BaAuSe3 (space group P21/m); HSE06 + SOC; S (undoped, third-best conducting axis, 300 K): 10 uV/K; S (undoped, third-best conducting axis, 600 K): 16 uV/K; S (undoped, third-best conducting axis, 900 K): 3 uV/K
CuCdAlTe3 (space group Cm); HSE06 + SOC; S_undoped(900 K): -317 uV/K
AuBS2 (space group C2/c); r2SCAN + SOC; S_undoped(900 K): 273 uV/K
Ba5As2OS (space group Cmc2_1); r2SCAN + SOC (remark: The undoped crystal's own electrons and holes change the coefficient by 10 μV/K or more up to 10¹⁸ per cm³ at 900 K, and the second set's often at heavier doping and lower temperature too. Those values hang on the gap, and on giving electrons and holes the same relaxation time. r2SCAN usually makes a gap too narrow. HSE06 gives these bands a gap of 1.12 eV); S_undoped(600 K): -78 uV/K; S_undoped(900 K): -118 uV/K
2H-copper gallium oxide (space group P6_3/mmc); r2SCAN + SOC (remark: The undoped crystal's own electrons and holes change the coefficient by 10 μV/K or more up to 10¹⁸ per cm³ at 900 K, and the second set's often at heavier doping and lower temperature too. Those values hang on the gap, and on giving electrons and holes the same relaxation time. r2SCAN usually makes a gap too narrow. HSE06 gives these bands a gap of 2.44 eV); S_undoped(900 K): -418 uV/K
Ba7Pd(BO3)6 (space group R-3); r2SCAN + SOC (remark: The holes are so heavy that they may hop rather than move in bands, which the calculation assumes); S_undoped(900 K): 1043 uV/K
Ag2BeSnS4 (space group I-42m); HSE06 + SOC; intrinsic Seebeck coefficient along the a axis at 900 K: -567 uV/K; intrinsic c-axis thermopower at 900 K: -368 uV/K
CaLaBiTe (space group R3m); r2SCAN + SOC (remark: The undoped crystal's own electrons and holes change the coefficient by 10 μV/K or more up to 10¹⁹ per cm³ at 300 K, up to 10¹⁹ at 600 K and up to 10²⁰ at 900 K, and the second set's often at heavier doping and lower temperature too. Those values, of which some even have their sign reversed, hang on the gap, and on giving electrons and holes the same relaxation time. r2SCAN usually makes a gap too narrow. HSE06 gives these bands a gap of 0.14 eV); intrinsic Seebeck coefficient along the a axis at 300 K: -101 uV/K; intrinsic Seebeck coefficient along the a axis at 600 K: -95 uV/K; intrinsic Seebeck coefficient along the a axis at 900 K: -91 uV/K; intrinsic c-axis thermopower at 300 K: -170 uV/K; intrinsic c-axis thermopower at 600 K: -128 uV/K; intrinsic c-axis thermopower at 900 K: -115 uV/K
W2MoSe4S2 (space group P3m1); r2SCAN + SOC (remark: The undoped crystal's own electrons and holes change the coefficient by 10 μV/K or more up to 10¹⁸ per cm³ at 600 K and up to 10¹⁹ at 900 K, and the second set's often at heavier doping and lower temperature too. Those values, of which some even have their sign reversed, hang on the gap, and on giving electrons and holes the same relaxation time. r2SCAN usually makes a gap too narrow. HSE06 gives these bands a gap of 0.84 eV); intrinsic Seebeck coefficient along the a axis at 300 K: -205 uV/K; intrinsic Seebeck coefficient along the a axis at 600 K: -167 uV/K; intrinsic Seebeck coefficient along the a axis at 900 K: -139 uV/K
AlSnSe (space group R-3m); HSE06 + SOC; intrinsic Seebeck coefficient along the a axis at 900 K: -27 uV/K; intrinsic c-axis thermopower at 600 K: -64 uV/K; intrinsic c-axis thermopower at 900 K: -91 uV/K
TiPtSi (space group Pnma); r2SCAN + SOC (remark: The undoped crystal's own electrons and holes change the coefficient by 10 μV/K or more up to 10²¹ per cm³ at 300 K, up to 10²¹ at 600 K and up to 10²¹ at 900 K, and the second set's often at heavier doping and lower temperature too. Those values hang on the overlap, and on giving electrons and holes the same relaxation time. HSE06 gives these bands no gap); S_undoped(300 K): 32 uV/K; S_undoped(600 K): 14 uV/K; S_undoped(900 K): 3 uV/K
MgInGaTe4 (space group I-4); r2SCAN + SOC; intrinsic Seebeck coefficient along the a axis at 900 K: -157 uV/K; intrinsic c-axis thermopower at 900 K: 192 uV/K
Cu2MgSiTe4 (space group I-42m); r2SCAN + SOC (remark: The undoped crystal's own electrons and holes change the coefficient by 10 μV/K or more up to 10¹⁸ per cm³ at 900 K, and the second set's often at heavier doping and lower temperature too. Those values hang on the gap, and on giving electrons and holes the same relaxation time. r2SCAN usually makes a gap too narrow. HSE06 gives these bands a gap of 1.37 eV); S_undoped(600 K): -35 uV/K; S_undoped(900 K): 26 uV/K
ZrSe3 (zirconium triselenide) (space group P2_1/m); r2SCAN + SOC (remark: The undoped crystal's own electrons and holes change the coefficient by 10 μV/K or more up to 10¹⁸ per cm³ at 600 K and up to 10¹⁹ at 900 K, and the second set's often at heavier doping and lower temperature too. Those values, of which some even have their sign reversed, hang on the gap, and on giving electrons and holes the same relaxation time. r2SCAN usually makes a gap too narrow. HSE06 gives these bands a gap of 0.93 eV); S (undoped, third-best conducting axis, 300 K): 42 uV/K; S (undoped, third-best conducting axis, 600 K): 111 uV/K; S (undoped, third-best conducting axis, 900 K): 124 uV/K
SrCuScSe2S (space group Cmcm); r2SCAN + SOC (remark: The undoped crystal's own electrons and holes change the coefficient by 10 μV/K or more up to 10¹⁸ per cm³ at 900 K, and the second set's often at heavier doping and lower temperature too. Those values hang on the gap, and on giving electrons and holes the same relaxation time. r2SCAN usually makes a gap too narrow. HSE06 gives these bands a gap of 1.57 eV); S_undoped(600 K): -56 uV/K; S_undoped(900 K): -77 uV/K
Ag2ZnSnTeS3 (space group Cm); r2SCAN + SOC (remark: The undoped crystal's own electrons and holes change the coefficient by 10 μV/K or more up to 10¹⁹ per cm³ at 600 K and up to 10²⁰ at 900 K, and the second set's often at heavier doping and lower temperature too. Those values, of which some even have their sign reversed, hang on the gap, and on giving electrons and holes the same relaxation time. r2SCAN usually makes a gap too narrow. HSE06 gives these bands a gap of 0.89 eV); S (undoped, third-best conducting axis, 300 K): -489 uV/K; S (undoped, third-best conducting axis, 600 K): -268 uV/K; S (undoped, third-best conducting axis, 900 K): -209 uV/K
AgInTeSe (space group Cc); HSE06 + SOC; intrinsic Seebeck coefficient along the direction of highest electrical conductivity at 600 K: -434 uV/K; intrinsic Seebeck coefficient along the direction of highest electrical conductivity at 900 K: -303 uV/K; Seebeck coeff. (intrinsic, 2nd most conductive direction, 600 K): -518 uV/K; Seebeck coeff. (intrinsic, 2nd most conductive direction, 900 K): -351 uV/K; S (undoped, third-best conducting axis, 600 K): -555 uV/K; S (undoped, third-best conducting axis, 900 K): -374 uV/K
Ag2TiTeO6 (space group R3); r2SCAN + SOC (remark: The undoped crystal's own electrons and holes change the coefficient by 10 μV/K or more up to 10¹⁸ per cm³ at 900 K, and the second set's often at heavier doping and lower temperature too. Those values hang on the gap, and on giving electrons and holes the same relaxation time. r2SCAN usually makes a gap too narrow. HSE06 gives these bands a gap of 2.41 eV); S_undoped(900 K): -580 uV/K
Ag2CdSiO4 (space group I-4); HSE06 + SOC; S_undoped(600 K): -610 uV/K; S_undoped(900 K): -453 uV/K
Bi8Te9 (space group R-3m); r2SCAN + SOC (remark: The undoped crystal's own electrons and holes change the coefficient by 10 μV/K or more up to 10²⁰ per cm³ at 300 K, up to 10²⁰ at 600 K and up to 10²⁰ at 900 K, and the second set's often at heavier doping and lower temperature too. Those values, of which some even have their sign reversed, hang on the overlap, and on giving electrons and holes the same relaxation time. r2SCAN can close a real gap. HSE06 gives these bands no gap); intrinsic Seebeck coefficient along the a axis at 300 K: 37 uV/K; intrinsic Seebeck coefficient along the a axis at 600 K: -4 uV/K; intrinsic Seebeck coefficient along the a axis at 900 K: -34 uV/K
IrGa3 (space group P4_2/mnm); r2SCAN + SOC (remark: The undoped crystal's own electrons and holes change the coefficient by 10 μV/K or more up to 10²⁰ per cm³ at 300 K, up to 10²⁰ at 600 K and up to 10²¹ at 900 K, and the second set's often at heavier doping and lower temperature too. Those values, of which some even have their sign reversed, hang on the gap, and on giving electrons and holes the same relaxation time. HSE06 gives these bands no gap); S_undoped(300 K): 27 uV/K; S_undoped(600 K): 10 uV/K; S_undoped(900 K): -38 uV/K
YNbPd2Sn2 (space group Pmn2_1); HSE06 + SOC; intrinsic Seebeck coefficient along the a axis at 300 K: -518 uV/K; intrinsic Seebeck coefficient along the a axis at 600 K: -182 uV/K; intrinsic Seebeck coefficient along the a axis at 900 K: -112 uV/K; intrinsic b-axis thermopower at 300 K: 437 uV/K; intrinsic b-axis thermopower at 600 K: 124 uV/K; intrinsic b-axis thermopower at 900 K: 31 uV/K
Ba2CaIn2As4 (space group C2/m); r2SCAN + SOC (remark: The undoped crystal's own electrons and holes change the coefficient by 10 μV/K or more up to 10¹⁹ per cm³ at 600 K and up to 10¹⁹ at 900 K, and the second set's often at heavier doping and lower temperature too. Those values, of which some even have their sign reversed, hang on the gap, and on giving electrons and holes the same relaxation time. r2SCAN usually makes a gap too narrow. HSE06 gives these bands a gap of 0.76 eV); S (undoped, third-best conducting axis, 300 K): -218 uV/K; S (undoped, third-best conducting axis, 600 K): -182 uV/K; S (undoped, third-best conducting axis, 900 K): -160 uV/K
SrCa2Te3 (space group P-3m1); r2SCAN + SOC; intrinsic Seebeck coefficient along the a axis at 900 K: -253 uV/K; intrinsic c-axis thermopower at 900 K: -270 uV/K
LaPdSb (space group P6_3/mmc); r2SCAN + SOC (remark: The undoped crystal's own electrons and holes change the coefficient by 10 μV/K or more up to 10²⁰ per cm³ at 300 K, up to 10²⁰ at 600 K and up to 10²⁰ at 900 K, and the second set's often at heavier doping and lower temperature too. Those values, of which some even have their sign reversed, hang on the overlap, and on giving electrons and holes the same relaxation time); intrinsic Seebeck coefficient along the a axis at 300 K: -10 uV/K; intrinsic Seebeck coefficient along the a axis at 600 K: 5 uV/K; intrinsic Seebeck coefficient along the a axis at 900 K: 17 uV/K; intrinsic c-axis thermopower at 300 K: -58 uV/K; intrinsic c-axis thermopower at 600 K: -87 uV/K; intrinsic c-axis thermopower at 900 K: -102 uV/K
Cu2ZnGeTe4 (space group I-42m); r2SCAN + SOC (remark: The undoped crystal's own electrons and holes change the coefficient by 10 μV/K or more up to 10²⁰ per cm³ at 300 K, up to 10²⁰ at 600 K and up to 10²⁰ at 900 K, and the second set's often at heavier doping and lower temperature too. Those values, of which some even have their sign reversed, hang on the overlap, and on giving electrons and holes the same relaxation time. r2SCAN can close a real gap. HSE06 gives these bands a gap of 0.22 eV); S_undoped(300 K): -5 uV/K; S_undoped(600 K): -8 uV/K; S_undoped(900 K): -3 uV/K
Hg2CdSeS2 (space group Cmc2_1); r2SCAN + SOC (remark: The undoped crystal's own electrons and holes change the coefficient by 10 μV/K or more up to 10¹⁹ per cm³ at 600 K and up to 10²⁰ at 900 K, and the second set's often at heavier doping and lower temperature too. Those values, of which some even have their sign reversed, hang on the gap, and on giving electrons and holes the same relaxation time. r2SCAN usually makes a gap too narrow. HSE06 gives these bands a gap of 0.79 eV); intrinsic Seebeck coefficient along the a axis at 300 K: -399 uV/K; intrinsic Seebeck coefficient along the a axis at 600 K: -192 uV/K; intrinsic Seebeck coefficient along the a axis at 900 K: -134 uV/K; intrinsic b-axis thermopower at 300 K: -386 uV/K; intrinsic b-axis thermopower at 600 K: -190 uV/K; intrinsic b-axis thermopower at 900 K: -134 uV/K
GaSiTe3 (space group P-31m); r2SCAN + SOC (remark: The undoped crystal's own electrons and holes change the coefficient by 10 μV/K or more up to 10¹⁸ per cm³ at 300 K, up to 10¹⁹ at 600 K and up to 10²⁰ at 900 K, and the second set's often at heavier doping and lower temperature too. Those values, of which some even have their sign reversed, hang on the gap, and on giving electrons and holes the same relaxation time. r2SCAN usually makes a gap too narrow. HSE06 gives these bands a gap of 0.42 eV); S_undoped(300 K): 9 uV/K; S_undoped(600 K): -53 uV/K; S_undoped(900 K): -84 uV/K
Lu3BC3 (space group Cmcm); r2SCAN + SOC (remark: The undoped crystal's own electrons and holes change the coefficient by 10 μV/K or more up to 10²¹ per cm³ at 300 K, up to 10²¹ at 600 K and up to 10²¹ at 900 K, and the second set's often at heavier doping and lower temperature too. Those values, of which some even have their sign reversed, hang on the overlap, and on giving electrons and holes the same relaxation time. r2SCAN can close a real gap); intrinsic c-axis thermopower at 300 K: -32 uV/K; intrinsic c-axis thermopower at 600 K: -57 uV/K; intrinsic c-axis thermopower at 900 K: -77 uV/K
Sr3In5 (space group Cmcm); r2SCAN + SOC (remark: The undoped crystal's own electrons and holes change the coefficient by 10 μV/K or more up to 10²¹ per cm³ at 300 K, up to 10²¹ at 600 K and up to 10²¹ at 900 K, and the second set's often at heavier doping and lower temperature too. Those values hang on the overlap, and on giving electrons and holes the same relaxation time. r2SCAN can close a real gap. HSE06 gives these bands no gap); S_undoped(300 K): 6 uV/K; S_undoped(600 K): 13 uV/K; S_undoped(900 K): 21 uV/K
LiSrAs (space group Pnma); r2SCAN + SOC; S_undoped(900 K): -75 uV/K
Zr2TeS3 (space group C2/m); r2SCAN + SOC (remark: The undoped crystal's own electrons and holes change the coefficient by 10 μV/K or more up to 10¹⁹ per cm³ at 300 K, up to 10²⁰ at 600 K and up to 10²⁰ at 900 K, and the second set's often at heavier doping and lower temperature too. Those values hang on the gap, and on giving electrons and holes the same relaxation time. r2SCAN usually makes a gap too narrow. HSE06 gives these bands a gap of 0.39 eV); S_undoped(300 K): 130 uV/K; S_undoped(600 K): 84 uV/K; S_undoped(900 K): 60 uV/K